Electrons as charge carriers in SrBi2ZrO6 (space group #146) was studied in HSE06+SOC, where its peak τ-scaled power factor σS²/τ at 300 K equals 11 ×10¹⁰ W/(m K² s), its peak τ-scaled power factor σS²/τ at 600 K equals 19 ×10¹⁰ W/(m K² s) and its peak τ-scaled power factor σS²/τ at 900 K equals 22 ×10¹⁰ W/(m K² s).

Within r2SCAN+U, Ba2CrTaO6 (space group #225) is found to have a max. atomic-sphere spin moment ms of 2.44 μB.